Q: What does r²SCAN+rVV10 give for Ta2NO7 in P-1?
A: The unit cell volume (40 atoms) is 486.4 Å³ and the volume per atom is 12.16 Å³.

Q: What does r²SCAN+U give for K3CdPu2O9 in Cm?
A: The unit cell volume (30 atoms) is 454.2 Å³.

Q: What does DFT-r2SCAN give for TiFe6Ge6 in P6/mmm?
A: The cell volume is 176.5 Å³, the number of atoms in the cell is 13 and the volume per atom is 13.58 Å³.

Task: estimate the PET-OMat-S (machine-learned potential) result for SnGe5Se6 in P2/m.
Answer: unit cell volume (Z = 1) 283.2 Å³ and volume per atom 23.60 Å³

Q: What does r²SCAN+U give for Na2Ba3Cr4F20 in P21/c?
A: The unit cell volume (58 atoms) is 814.3 Å³.

Q: What does DFT-PBEsol give for Zr3Ti3In2C2 in P-4m2?
A: The unit-cell volume is 167.6 Å³ and the number of atoms in the cell is 10.

Task: estimate the DFT-PBEsol result for Na2Al4O7 in P-1.
Answer: unit cell volume (26 atoms) 268.1 Å³

Task: estimate the DFT-r2SCAN result for CaSiBr6 in R-3.
Answer: cell volume V (hexagonal axes, 24 atoms) 692.3 Å³

Task: estimate the rigid-ion Morse (force field) result for Ba3Zr2O7 in I4/mmm.
Answer: unit cell volume 386.5 Å³, number of atoms in the cell 24 and volume per atom 16.11 Å³

Task: estimate the DFT-PBEsol result for Rb3Sb2Br9 in P-3m1.
Answer: unit cell volume 501.2 Å³, number of formula units Z 1 and volume per atom 35.80 Å³

Q: What does DFT-r2SCAN give for TmNi2Ge2 in I4/mmm?
A: The volume of the unit cell (Z = 2) is 155.1 Å³.

Task: estimate the DFT-HSE06 result for CaHfN2 in I41/amd.
Answer: unit-cell volume (16 atoms) 206.0 Å³ and volume per atom 12.88 Å³

Q: What does DFT-PBEsol give for Mn2ReAl5 in Amm2?
A: The volume of the conventional unit cell (32 atoms) is 441.3 Å³.

Task: estimate the DFT-PBEsol result for ScYLu2O6 in R32.
Answer: unit cell volume (hexagonal axes, 30 atoms) 396.4 Å³

Task: estimate the DFT-PBEsol result for CoCu3Al8 in C2.
Answer: unit cell volume 340.0 Å³ and number of atoms in the cell 24

Task: estimate the DFT-r2SCAN result for Mg3(PO4)2 in P-1.
Answer: unit cell volume 564.7 Å³ and number of formula units Z 4